DFT results

At the HISS+SOC level, SbSeCl [Pm] (remark: doubtful: it includes the strain energy of another functional's geometry) shows an energy relative to the P21/m order of 130.1 meV/atom.